Computed values

- Ag₈Au₂Sn₂BiSb₃ (space group Fmm2, orthorhombic): PET-MAD-S 1.6 (machine-learned potential) volume of the conventional unit cell (Z = 4) 1341 Å³
- RbTl₂IrBr₈ (space group P2/m, monoclinic): r2SCAN+rVV10 unit-cell volume 378.8 Å³, number of atoms in the cell 12, volume per atom 31.57 Å³
- ZnO (space group P6₃mc, hexagonal): DFT (PBEsol) unit cell volume (Z = 8) 189.6 Å³
- V2GeC (space group P63/mmc): DFT (r2SCAN) unit-cell volume (8 atoms) 93.84 Å³
- ordered Ba₀.₅Ca₀.₅BiO₂I (space group Amm2, orthorhombic): hybrid DFT (HSE06) unit cell volume (20 atoms) 473.5 Å³, volume per atom 23.67 Å³
- Cu₃MnSb₂ (space group P4mm, tetragonal): MACE-MPA-0 (machine-learned potential) cell volume (Z = 1) 102.0 Å³
- Y₃Ru₂Ge₂ (space group Pbcm, orthorhombic): DFT (r2SCAN) cell volume 578.2 Å³, number of atoms in the cell 28
- vacancy-ordered double perovskite Cs₂MoCl₆ (space group Fm3̄m, cubic): MACE-MPA-0 (machine-learned potential) unit cell volume 1254 Å³, number of atoms in the cell 36, volume per atom 34.83 Å³